{"formula": "In₂FeO₄", "sg": "I4₁/amd", "case": "at a temperature of 300 K", "xc": "r2SCAN+U", "intragranular κ_lat along the a axis (grain size 100 nm) [W/mK]": 5.4, "intragrain lattice thermal conductivity along b for a grain size of 100 nm [W/mK]": 5.4, "κL ∥ c (within one 100 nm grain) [W/mK]": 5.2}